r2SCAN+rVV10 gives Ga4GeSe7 in #7 a Ge-site Vzz of -7.53 ×10²¹ V/m², a ηQ(Ge) of 0.70, an absolute value of the nuclear quadrupole coupling constant of germanium of 35.7 MHz and a highest pure quadrupole resonance frequency of germanium of 5.71 MHz. r²SCAN gives Sr2YIrO6 in P21/c a Sr-site Vzz of -4.16 ×10²¹ V/m², a ηQ(Sr) of 0.59, an absolute value of the nuclear quadrupole coupling constant of strontium of 30.7 MHz, a highest pure quadrupole resonance frequency of strontium of 4.97 MHz, an Y-site Vzz of 0.80 ×10²¹ V/m² and a ηQ(Y) of 0.77. r²SCAN predicts that Au3Pd12Ta in #123 has a Ta-site Vzz of -3.17 ×10²¹ V/m², a ηQ(Ta) of 0.00, an absolute value of the nuclear quadrupole coupling constant of tantalum of 243 MHz and a highest pure quadrupole resonance frequency of tantalum of 52.1 MHz. r²SCAN gives Pd8V2Ta in #12 a Ta-site Vzz of 4.79 ×10²¹ V/m², a ηQ(Ta) of 0.99, an absolute value of the nuclear quadrupole coupling constant of tantalum of 367 MHz, a highest pure quadrupole resonance frequency of tantalum of 70.4 MHz, a V-site Vzz of -0.78 ×10²¹ V/m² and a ηQ(V) of 0.88. r²SCAN predicts that In5Fe2Hf4 in #10 has a Fe-site Vzz of -4.10 ×10²¹ V/m² and a ηQ(Fe) of 0.43. r²SCAN predicts that Fe5LuP3 in #62 has a Lu-site Vzz of -2.97 ×10²¹ V/m², a ηQ(Lu) of 0.53, an absolute value of the nuclear quadrupole coupling constant of lutetium of 251 MHz and a highest pure quadrupole resonance frequency of lutetium of 52.1 MHz. r²SCAN gives CaRu2GeP in I4mm a Ca-site Vzz of -2.90 ×10²¹ V/m², a ηQ(Ca) of 0.00, an absolute value of the nuclear quadrupole coupling constant of calcium of 2.86 MHz, a highest pure quadrupole resonance frequency of calcium of 0.614 MHz, a Ru-site Vzz of 4.86 ×10²¹ V/m² and a ηQ(Ru) of 0.24. r²SCAN predicts that La2Cu3Ga5 in P-4m2 has a La-site Vzz of -4.47 ×10²¹ V/m², a ηQ(La) of 0.09, an absolute value of the nuclear quadrupole coupling constant of lanthanum of 22.3 MHz and a highest pure quadrupole resonance frequency of lanthanum of 4.77 MHz. r²SCAN predicts that Fe4TiSi2 in #136 has a Si-site Vzz of -2.47 ×10²¹ V/m² and a ηQ(Si) of 0.99. r2SCAN+rVV10 predicts that Hf2AsSe2 in #166 has a Hf-site Vzz of -2.38 ×10²¹ V/m², a ηQ(Hf) of 0.00, an absolute value of the nuclear quadrupole coupling constant of hafnium of 194 MHz, a highest pure quadrupole resonance frequency of hafnium of 41.5 MHz, an As-site Vzz of -2.27 ×10²¹ V/m² and a ηQ(As) of 0.00. r²SCAN gives Au2Ag4Sr in #65 a Sr-site Vzz of 3.79 ×10²¹ V/m², a ηQ(Sr) of 0.04, an absolute value of the nuclear quadrupole coupling constant of strontium of 27.9 MHz and a highest pure quadrupole resonance frequency of strontium of 4.65 MHz. r²SCAN predicts that CrCo2GaC in P4/mmm has a C-site Vzz of -1.08 ×10²¹ V/m² and a ηQ(C) of 0.00. r²SCAN gives BaPtAgSn2 in P4/nmm a Ba-site Vzz of 4.73 ×10²¹ V/m², a ηQ(Ba) of 0.00, an absolute value of the nuclear quadrupole coupling constant of barium of 27.0 MHz and a highest pure quadrupole resonance frequency of barium of 13.5 MHz. r²SCAN gives VCu5Zn4 in P4/mmm a V-site Vzz of 2.40 ×10²¹ V/m², a ηQ(V) of 0.00, an absolute value of the nuclear quadrupole coupling constant of vanadium of 3.02 MHz and a highest pure quadrupole resonance frequency of vanadium of 0.646 MHz. r2SCAN+rVV10 gives MoV2Te5Se in #8 a V-site Vzz of -4.83 ×10²¹ V/m², a ηQ(V) of 0.62, an absolute value of the nuclear quadrupole coupling constant of vanadium of 6.08 MHz, a highest pure quadrupole resonance frequency of vanadium of 1.25 MHz, a Mo-site Vzz of -10.7 ×10²¹ V/m² and a ηQ(Mo) of 0.34. r²SCAN gives Sr2P2S6 in P21/c a Sr-site Vzz of -1.87 ×10²¹ V/m², a ηQ(Sr) of 0.36, an absolute value of the nuclear quadrupole coupling constant of strontium of 13.8 MHz, a highest pure quadrupole resonance frequency of strontium of 2.27 MHz, a P-site Vzz of 0.80 ×10²¹ V/m² and a ηQ(P) of 0.66.